Calculations on As-Se-Ge glass (31 at.% Se and 25 at.% Ge, balance As) with r2SCAN with HSE06's shift (remark: a learned potential made the glass; this method failed a lab check: Tauc gap, between like materials) yield a theoretical Tauc optical gap of 0.994 eV.
With r2SCAN with HSE06's shift, we obtain for amorphous Si77Mg15Al8 oxide (remark: a learned potential made the glass) a theoretical Tauc optical gap of 6.67 eV and a refractive index n at λ = 633 nm of 1.497.
Calculations on Sb-Se-Ge glass (38 at.% Se and 13 at.% Ge, balance Sb) with r2SCAN with HSE06's shift (remark: a learned potential made the glass; this method failed a lab check: Tauc gap, between like materials) yield a theoretical Tauc optical gap of 0.503 eV.
With r2SCAN with HSE06's shift, we obtain for Se-Ge-In glass (40 at.% Ge and 14 at.% In, balance Se) (remark: a learned potential made the glass; this method failed a lab check: Tauc gap, between like materials) a theoretical Tauc optical gap of 0.506 eV.
With r2SCAN with HSE06's shift, we obtain for silicon aluminum zirconium oxide glass (Si₀.₇₅Al₀.₁₇Zr₀.₀₈O₁.₉₁₅) (remark: a learned potential made the glass) a theoretical Tauc optical gap of 6.22 eV and a refractive index n at λ = 633 nm of 1.543.
Calculations on amorphous Si56Sr35P9 oxide with r2SCAN with HSE06's shift (remark: a learned potential made the glass) yield a theoretical Tauc optical gap of 6.381 eV and a refractive index n at λ = 633 nm of 1.586.
With r2SCAN with HSE06's shift, we obtain for Hf-La-Al-O glass (cation ratio Hf:La:Al = 83:12:5) (remark: a learned potential made the glass) a theoretical Tauc optical gap of 5.481 eV and a refractive index n at λ = 633 nm of 2.065.
Calculations on amorphous Si50Al35Sr15 oxynitride with 11% N with r2SCAN with HSE06's shift (remark: a learned potential made the glass) yield a theoretical Tauc optical gap of 5.868 eV and a refractive index n at λ = 633 nm of 1.622.
Calculations on gallium silicon tellurium oxide glass (Ga₀.₁₆Si₀.₁₆Te₀.₆₈O₁.₉₂) with r2SCAN with HSE06's shift (remark: a learned potential made the glass) yield a theoretical Tauc optical gap of 3.83 eV and a refractive index n at λ = 633 nm of 2.024.
With r2SCAN with HSE06's shift, we obtain for aluminum boron titanium oxide glass (Al₀.₅₉B₀.₂₅Ti₀.₁₆O₁.₅₈) (remark: a learned potential made the glass) a theoretical Tauc optical gap of 4.360 eV and a refractive index n at λ = 633 nm of 1.758.
With r2SCAN with HSE06's shift, we obtain for Sb-Te-Ge-Se glass (27 at.% Te, 15 at.% Ge and 13 at.% Se, balance Sb) (remark: a learned potential made the glass; this method failed a lab check: Tauc gap, between like materials) a theoretical Tauc optical gap of 0.454 eV.
With r2SCAN with HSE06's shift, we obtain for amorphous Sb24Ge14Te62 (remark: a learned potential made the glass; this method failed a lab check: Tauc gap, between like materials) a theoretical Tauc optical gap of 0.598 eV.